With r²SCAN+rVV10, we obtain for Cl6IrK (F-43m) a DOS(EF) (with SOC) of 0.36 per eV per atom and an E_coh (SOC) of 2.97 eV atom⁻¹.